Calculated properties

Within TASK, rhombohedral CdAgF₃ (R3c, #161) is found to have an excess of the minimum direct energy gap over Eg (DFT, TASK functional) of 0.00 eV.